Simulation summary

r²SCAN predicts that AlCoIrTa (space group R3m) has a volume of the unit cell (hexagonal axes, 12 atoms) of 171.8 Å³.

GGA-PBEsol gives In<sub>2</sub>Lu<sub>6</sub>O<sub>5</sub>S<sub>7</sub> (space group P1) a volume of the unit cell of 379.0 Å³ and a number of formula units Z of 1.

r²SCAN predicts that H<sub>2</sub>HfTe (space group I4mm) has a volume of the unit cell of 118.7 Å³ and a number of formula units Z of 2.

GGA-PBEsol predicts that GeO<sub>8</sub>SiZr<sub>2</sub> (space group Imm2) has a volume of the unit cell of 256.6 Å³ and a number of formula units Z of 2.